Calculated properties

r²SCAN+U gives La2CuFeO6 in P21/c, #14 a main component V_zz of the EFG tensor at La of -10.1 ×10²¹ V/m², a quadrupole asymmetry parameter for lanthanum of 0.21, an absolute value of eQV_zz/h at the lanthanum nucleus of 50.3 MHz, a highest La NQR frequency of 10.7 MHz, a main component V_zz of the EFG tensor at Cu of 0.41 ×10²¹ V/m² and a quadrupole asymmetry parameter for copper of 0.40.
DFT-HSE06 predicts that Au2HgSiS3Se in Cm, #8 has a calculated lowest direct band-gap energy E_dir of 1.569 eV.